DFT results

Task: estimate the HSEsol result for carbon diselenide in Pa$\bar{3}$, #205 (at a pressure of 1 GPa) (remark: doubtful: it includes the strain energy of another functional's geometry).
Answer: enthalpy relative to the R$\bar{3}$c phase -3.780 meV/atom